Crystal & Space group & Theory & Result \\
\hline
Ca2CdWO6 & R3 & DFT-r2SCAN & unit cell volume (hexagonal axes, Z = 3) 393.6 Å³ \\
monoclinic Cd$_2$Zn$_3$Te$_2$Se$_3$ & Cm, no. 8 & DFT-r2SCAN & unit cell volume (20 atoms) 548.9 Å³ \\
tetragonal YV$_6$W & P4/nmm, no. 129 & DFT-r2SCAN & unit cell volume 1305 Å³; number of atoms in the cell 80; volume per atom 16.31 Å³ \\
tetragonal InAsO$_4$ & I$\bar{4}$, no. 82 & DFT-r2SCAN & unit cell volume 226.6 Å³; number of atoms in the cell 12 \\
orthorhombic YTeO & Cmce, no. 64 & DFT-r2SCAN & unit cell volume (24 atoms) 498.9 Å³ \\
monoclinic Be$_4$Si$_3$CN$_8$ & C2, no. 5 & r2SCAN+D3(BJ) & unit cell volume (32 atoms) 255.6 Å³ \\
ErPdIn & P-62m & DFT-r2SCAN & unit cell volume (Z = 3) 190.5 Å³ \\
tetragonal Ba$_2$Al$_4$Si$_3$As & P$\bar{4}$m2, no. 115 & DFT-PBEsol & unit cell volume 217.0 Å³; number of formula units Z 1; volume per atom 21.70 Å³ \\